Calculated properties

At the r2SCAN+rVV10 level, SrCeBr6 (space group C2/c) shows a formation enthalpy of -2.0 eV/atom.
According to r2SCAN and r2SCAN+rVV10, tetragonal Cs$_{3}$CdCl$_{5}$ (space group No. 140) has an ε$_{∞}$ of 2.65, a vibrational part of the static dielectric constant of 4.32, a n of 1.63, a birefringence magnitude of 0.006, a reflectivity below the band gap of 0.057 and a high-frequency polarizability α$_{∞}$ of 26.3 Å³ per formula unit.
According to DFT-r2SCAN, monoclinic LuY$_{3}$O$_{6}$ (space group No. 5) has an energy above the ground-state hull of 2 meV/atom, a cohesion energy of 7.24 eV/atom and a calculated density of 6.09 g cm⁻³.
At the DFT-r2SCAN level, HfZrMn4 (space group R3m) shows a compression modulus of 71 GPa.
According to r2SCAN with spin–orbit coupling, Cu3TaSe3S (space group R3m) has an intrinsic carrier concentration n$_{i}$ at T = 900 K of 4.7e+15 cm⁻³.
According to DFT-r2SCAN, a (10$\bar{1}$2)-oriented hexagonal V$_{2}$PtC surface (space group No. 194) has an E$_{surf}$ of 2.5 J m-2.
At the r2SCAN+rVV10 level, tetragonal Ba$_{2}$Ca$_{4}$Bi$_{3}$F$_{2}$ (space group No. 139) shows an elastic shear modulus of 26.3 GPa, a modulus of elasticity of 64.6 GPa, a Poisson's ratio of 0.23, a calculated density of 5.64 g cm⁻³, an incompressibility K of 39.7 GPa and a universal anisotropy index A^U of 0.37.
According to DFT-r2SCAN, monoclinic Sc$_{2}$Pt$_{2}$Ga$_{3}$Sn (space group No. 8) has a Re(ε) at 633 nm of 2.6 and an imaginary part of the dielectric function at 633 nm of 24.
According to r2SCAN+rVV10, tetragonal LaYO$_{2}$Br$_{2}$ (space group No. 99) has a n(La 5d) per atom summed over filled states of 1.2, a mean energy of the filled lanthanum 5d states measured from the valence band edge of -2.30 eV, a n(La 4f) per atom summed over filled states of 0.2, a mean energy of the filled lanthanum 4f states measured from the valence band edge of -1.33 eV, a n(Y 4d) per atom summed over filled states of 1.2 and a mean energy of the filled yttrium 4d states measured from the valence band edge of -2.19 eV.
According to DFT-r2SCAN, zirconium monosilicide/zinc telluride (001) has an interfacial energy γ of 0.807 J m-2.
According to r2SCAN+rVV10, the 119Sn Mössbauer spectrum of orthorhombic MgSn$_{2}$Te$_{3}$ (space group No. 70) has an average Mössbauer isomer shift (IS) referenced to CaSnO$_{3}$ or SnO$_{2}$ of 3.60 mm/s.
According to DFT-r2SCAN, cubic AgMnCr$_{4}$Se$_{8}$ (space group No. 216) (temperature: 600 K) (remark: metallic, and in good metals electrons carry most of the heat; the lattice part leaves out scattering by electrons, so may be too high) has a κ$_{lat}$ of 2.6 W/(m·K), a lattice thermal conductivity without isotope scattering of 2.6 W/(m·K), a lattice contribution to the thermal conductivity with 100 nm grains of 1.7 W/(m·K), a thermal diffusivity due to phonons of 1.4 mm²/s, a constant-volume volumetric heat capacity ρc_v of 1.88 MJ/(m³ K) and an anharmonic linewidth/frequency (heat-capacity-weighted, %) of 2.2.
At the DFT-r2SCAN level, orthorhombic LaAuIn$_{2}$ (space group No. 63) shows an intraband plasma frequency of 3.20 eV, a r.m.s. Fermi speed of 4.66 ×10⁵ m/s, a ρλ of 26.6 ×10⁻¹⁶ Ω m², an ω$_{p}$,min of 3.01 eV, a highest plasma frequency ω$_{p}$ in any direction of 3.51 eV and a ρλ along the most favorable axis of 23.6 ×10⁻¹⁶ Ω m².
At the r2SCAN+rVV10 level, a tetragonal diplatinum silicide (101)/orthorhombic calcium orthogermanate (101) stack shows a shortest film–substrate distance of 1.66 Å and an interfacial dipole of 2.50 eV.
At the r2SCAN+rVV10 with HSE06 band edges level, the trigonal magnesium bromide (0001)/cubic boron arsenide (110) interface shows an E$_{v}$(film) - E$_{v}$(substrate) of -2.58 eV and an E$_{c}$(film) - E$_{c}$(substrate) of 1.13 eV.
At the DFT-HSE06 level, orthorhombic tantalum(V) nitride shows an ε$_{∞}$ of 8.43, a n of 2.90, a birefringence magnitude of 0.093, a reflectivity below the band gap of 0.238 and a high-frequency polarizability α$_{∞}$ of 17.4 Å³ per formula unit.
At the DFT-r2SCAN level, Ba5Sn2O9 (space group C2) shows a formation enthalpy of -2.6 eV/atom.
At the DFT-HSE06 level, BaAgCuSe2 (space group Pnma) shows a calculated energy gap of 1.1 eV.
According to r2SCAN with HSE06 band edges, Si replacing P in alpha-zinc diphosphide (8b position, fractional coordinates 0.18, 0.7, 0.44) (remark: further charges may be stable) has a ZPL energy for electron capture by the 0 charge state of 1.34 eV, a Franck–Condon relaxation energy on electron trapping by the 0 charge state of 0.15 eV, a mean phonon energy E$_{ph}$ for capture of an electron by the 0 charge state of 35 meV, a S (Huang–Rhys, lower bound) for e⁻ capture at q = 0 of 4.4, a classical NMP barrier (e⁻ capture, initial charge state 0) of 2.32 eV and a luminescence band maximum for radiative capture of an electron by the defect with charge 0 of 1.19 eV.
At the r2SCAN with spin–orbit coupling level, monoclinic TiFe$_{2}$Pt$_{8}$ (space group No. 12) shows a magnetic anisotropy constant K of 1.71 MJ/m³, a magneto-crystalline anisotropy energy E$_{MCA}$ of 0.87 meV per magnetic atom, a μ₀H_K of 7.7 T, a hardness parameter κ of 2.62, a BH_max limit of 62 kJ/m³ and a spin contribution to the magnetization of 0.56 T.
At the DFT-r2SCAN level, tetragonal SrPdAl (space group No. 129) shows an avg. Bader charge (Sr) of 1.27 e, an avg. Bader charge (Pd) of -2.66 e and an avg. Bader charge (Al) of 1.39 e.
At the r2SCAN+rVV10 level, orthorhombic C$_{3}$H$_{6}$AgClN$_{4}$ (space group No. 62) shows a n(H 1s) per atom summed over filled states of 0.6, a mean energy of the filled hydrogen 1s states measured from the valence band edge of -5.97 eV, a n(Cl 3p) per atom summed over filled states of 5.7 and a mean energy of the filled chlorine 3p states measured from the valence band edge of -1.99 eV.
According to r2SCAN with HSE06's shift, a-Hf$_{0.6}$Sc$_{0.3}$Al$_{0.1}$O$_{1.08}$N$_{0.48}$ (remark: a learned potential made the glass) has a calculated band gap energy by the Tauc method of 3.802 eV and a refractive index (633 nm) of 2.277.
According to DFT-r2SCAN, hexagonal Mg$_{15}$Si (space group No. 187) has an elastic shear modulus of 18 GPa and a modulus of elasticity of 47 GPa.